tetragonal CuHg2BS4 (I-4) by r²SCAN => elastic constant (C16) -1.0 GPa
monoclinic Cu2ZnIn2S5 (Cm) by r²SCAN => elastic constant (C46) -5.8 GPa
M-fergusonite LuNbO4 by r²SCAN => elastic constant (C46) -1.9 GPa
tetragonal ZnAl2GeN4 (I-42m) by r²SCAN => elastic constant (C11) 293 GPa, elastic constant (C12) 151 GPa, elastic constant (C13) 157 GPa, elastic constant (C33) 284 GPa, elastic constant (C44) 169 GPa, elastic constant (C66) 168 GPa
rhombohedral ScRh4Ga3 (R-3m) by r²SCAN => elastic constant (C11) 304 GPa, elastic constant (C12) 145 GPa, elastic constant (C13) 132 GPa, elastic constant (C33) 329 GPa, elastic constant (C44) 76.2 GPa, elastic constant (C14) -3.6 GPa
monoclinic BaSrAs (P21/m) by r2SCAN+rVV10 (remark: elastically unstable) => elastic constant (C46) -1.9 GPa
YAuGa2 (Cmcm) by r²SCAN => elastic constant (C11) 178 GPa, elastic constant (C12) 64.5 GPa, elastic constant (C13) 82.3 GPa, elastic constant (C22) 193 GPa, elastic constant (C23) 44.1 GPa, elastic constant (C33) 154 GPa
tetragonal Zr2FeNiSb2 (I-42d) by r²SCAN => elastic constant (C11) 277 GPa, elastic constant (C12) 72.1 GPa, elastic constant (C13) 72.7 GPa, elastic constant (C33) 280 GPa, elastic constant (C44) 70.1 GPa, elastic constant (C66) 68.0 GPa
orthorhombic Ta2NbB4 (Immm) by r²SCAN => elastic constant (C44) 257 GPa, elastic constant (C55) 213 GPa, elastic constant (C66) 264 GPa
trigonal Sc3Pd2Cu (P-3m1) by r²SCAN => elastic constant (C11) 167 GPa, elastic constant (C12) 87.2 GPa, elastic constant (C13) 83.2 GPa, elastic constant (C33) 171 GPa, elastic constant (C44) 36.2 GPa, elastic constant (C14) -5.5 GPa
trigonal Ti3SeCl7 (P3) by r2SCAN+U+rVV10 => elastic constant (C11) 60.8 GPa, elastic constant (C12) 15.6 GPa, elastic constant (C13) 5.4 GPa, elastic constant (C33) 25.2 GPa, elastic constant (C44) 5.1 GPa, elastic constant (C14) 0.1 GPa
ZrAg3 (Pmmn) by r²SCAN => elastic constant (C44) 40.3 GPa, elastic constant (C55) 27.3 GPa, elastic constant (C66) 29.4 GPa
Ta5Rh (Cmmm) by r²SCAN => elastic constant (C11) 309 GPa, elastic constant (C12) 167 GPa, elastic constant (C13) 186 GPa, elastic constant (C22) 336 GPa, elastic constant (C23) 178 GPa, elastic constant (C33) 288 GPa
C7H7Ag2BrO8S (P-1) by r2SCAN+rVV10 => elastic constant (C44) 5.8 GPa, elastic constant (C55) 18.8 GPa, elastic constant (C66) 11.7 GPa, elastic constant (C14) 1.7 GPa, elastic constant (C15) 19.8 GPa, elastic constant (C16) -6.2 GPa
Tl(HF)2(AsF6)F2 (P21/c) by r2SCAN+rVV10 => elastic constant (C46) 4.2 GPa
orthorhombic Sr2CaSn5 (Cmcm) by r²SCAN => elastic constant (C44) 15.5 GPa, elastic constant (C55) 22.1 GPa, elastic constant (C66) 21.8 GPa
LiAlAs2O7 (C2) by r²SCAN => elastic constant (C46) 22.9 GPa
trigonal BaAu2Zn2In (P-3m1) by r²SCAN => elastic constant (C11) 119 GPa, elastic constant (C12) 61.8 GPa, elastic constant (C13) 38.7 GPa, elastic constant (C33) 87.8 GPa, elastic constant (C44) 18.8 GPa, elastic constant (C14) 2.2 GPa
tetragonal URhIn5 (P4/mmm) by r²SCAN => elastic constant (C11) 148 GPa, elastic constant (C12) 45.4 GPa, elastic constant (C13) 54.1 GPa, elastic constant (C33) 146 GPa, elastic constant (C44) 47.4 GPa, elastic constant (C66) 41.4 GPa
Ba2HoInSe5 (Cmc21) by r2SCAN+rVV10 => elastic constant (C11) 90.4 GPa, elastic constant (C12) 23.4 GPa, elastic constant (C13) 32.5 GPa, elastic constant (C22) 55.4 GPa, elastic constant (C23) 28.2 GPa, elastic constant (C33) 62.3 GPa
triclinic C12H16N6O10 (P-1) by r2SCAN+rVV10 => elastic constant (C44) 10.9 GPa, elastic constant (C55) 10.1 GPa, elastic constant (C66) 51.2 GPa, elastic constant (C14) -0.4 GPa, elastic constant (C15) -3.2 GPa, elastic constant (C16) -45.0 GPa
triclinic Cs2In2(Te4O10)(TeO3)2 (P-1) by r²SCAN => elastic constant (C44) 16.5 GPa, elastic constant (C55) 29.9 GPa, elastic constant (C66) 13.9 GPa, elastic constant (C14) -2.2 GPa, elastic constant (C15) 0.5 GPa, elastic constant (C16) 2.8 GPa
cubic Zr4Ir7Si6 (Im-3m) by r²SCAN => elastic constant (C11) 356 GPa, elastic constant (C12) 162 GPa, elastic constant (C44) 134 GPa
triclinic K2Co(H2P2O7)2·2H2O (P-1) by r2SCAN+U => elastic constant (C45) 0.2 GPa, elastic constant (C46) 0.2 GPa, elastic constant (C56) 1.7 GPa